First-principles data

r²SCAN with HSE06 band edges predicts that Sr_Ag in Ag2InAlO4 (P-3m1) has a (+/0) CTL above the VBM of 1.99 eV and a (+/0) CTL below the CBM of 0.06 eV.

r²SCAN with HSE06 band edges predicts that interstitial Si in K2Ca6Si4O15 (P2/c) has a (2-/4-) CTL above the VBM of 6.44 eV and a (2-/4-) CTL below the CBM of 0.22 eV.

r²SCAN with HSE06 band edges predicts that Co_Sr in SrAu2O4 (I41/a) has a (+/0) CTL above the VBM of 0.86 eV and a (+/0) CTL below the CBM of 2.40 eV.

HSE06 gives interstitial O in BaGeTeO6 (P312) a (2+/+) CTL above the VBM of 0.78 eV, a (2+/+) CTL below the CBM of 4.24 eV, a (+/0) CTL above the VBM of 1.84 eV, a (+/0) CTL below the CBM of 3.18 eV, a (0/-) CTL above the VBM of 3.78 eV and a (0/-) CTL below the CBM of 1.24 eV.